* C22H18F4I2N2S2 (#2): r²SCAN+rVV10 E_f -0.2 eV/atom
* a-Nb22.6Bi8.4O69: r²SCAN+rVV10 (remark: a learned potential made the glass) minimum thermal conductivity at 300 K (Cahill-Pohl model) 0.70 W/(m K), high-temperature minimum thermal conductivity (Cahill model) 0.74 W/(m K), compressional wave velocity 3.86 km s⁻¹, transverse acoustic velocity 2.14 km s⁻¹